First-principles data

Task: estimate the MACE-MPA-0 (machine-learned potential) result for CdSiO3 (space group Pm-3m).
Answer: volume of the conventional unit cell (5 atoms) 47.10 Å³

Task: estimate the PBEsol result for GaIn₃N₄ (space group P-4m2).
Answer: cell volume V 115.1 Å³ and number of formula units Z 1

Task: estimate the PET-MAD-S 1.6+D3(BJ) (machine-learned potential) result for Al₂SeTe (space group R3m).
Answer: volume of the conventional unit cell (hexagonal axes) 337.5 Å³ and number of formula units Z 3

Q: What does PBE give for PbSeSnTe (space group R3m)?
A: The cell volume V (hexagonal axes) is 378.6 Å³, the number of atoms in the cell is 12 and the volume per atom is 31.55 Å³.

Task: estimate the PBE result for CuN₄PW (space group I-4).
Answer: cell volume V (14 atoms) 176.3 Å³

Q: What does GFN1-xTB (tight binding) give for CGeSi₂ (space group P-4m2)?
A: The cell volume is 65.22 Å³ and the number of atoms in the cell is 4.

Q: What does PBEsol give for Al₂Si₂Sr (space group P-3m1)?
A: The unit cell volume (Z = 1) is 110.4 Å³ and the volume per atom is 22.08 Å³.

Task: estimate the PBEsol result for BiGa₃ (space group P6₃/mmc).
Answer: volume of the conventional unit cell (Z = 2) 174.1 Å³

Q: What does PBEsol give for Rh5NiAl6 (space group Cmmm)?
A: The unit cell volume is 310.8 Å³ and the number of formula units Z is 2.

Task: estimate the SevenNet-0 (machine-learned potential) result for CO₄Si (space group P2).
Answer: unit cell volume (18 atoms) 178.6 Å³

Q: What does PBEsol give for Sc9Ni2Pd (space group Immm)?
A: The unit cell volume is 470.9 Å³ and the number of formula units Z is 2.

Q: What does r2SCAN give for AlGa₃Mo (space group R-3m)?
A: The unit cell volume (hexagonal axes) is 299.1 Å³ and the number of atoms in the cell is 15.

Q: What does PBEsol give for Al₂In₃N₂P₃ (space group R3m)?
A: The conventional cell volume (hexagonal axes, Z = 3) is 572.0 Å³.

Q: What does HSE06+D3(BJ) give for HfRe3S6Te2 (space group P3m1)?
A: The unit cell volume is 226.1 Å³ and the number of atoms in the cell is 12.

Task: estimate the r2SCAN result for CuMg₆Rh₅ (space group Immm).
Answer: unit cell volume 354.0 Å³ and number of formula units Z 2

Task: estimate the PET-OMat-S (machine-learned potential) result for Mg₃PbSe₄ (space group Pmmm).
Answer: cell volume (Z = 1) 188.0 Å³

Task: estimate the r2SCAN result for HLi₂PPb (space group Cmcm).
Answer: volume of the unit cell (Z = 4) 326.6 Å³

Q: What does PBEsol give for MoAlGe (space group P3212)?
A: The cell volume is 133.2 Å³ and the number of formula units Z is 3.

Q: What does vdW-DF3-opt2 give for fangite (AsS₄Tl₃)?
A: The volume of the conventional unit cell (Z = 4) is 875.5 Å³.

Task: estimate the r2SCAN+rVV10 result for C14H26CoO6 (space group P-1).
Answer: unit cell volume (47 atoms) 382.6 Å³

Task: estimate the SevenNet-l3i5 (machine-learned potential) result for Cu₆PdSn (space group P4/mmm).
Answer: volume of the conventional unit cell 108.6 Å³, number of atoms in the cell 8 and volume per atom 13.57 Å³

Task: estimate the PET-OMat-S (machine-learned potential) result for Hf₃Rh (space group Pm-3n).
Answer: cell volume (8 atoms) 156.4 Å³

Q: What does PET-OMat-S (machine-learned potential) give for Cd2SeTe (space group P3m1)?
A: The volume of the conventional unit cell is 132.2 Å³ and the number of formula units Z is 1.

Q: What does r2SCAN+SOC give for ordered In₀.₅Ga₀.₅Sb (space group I-42d)?
A: The unit cell volume (16 atoms) is 510.1 Å³.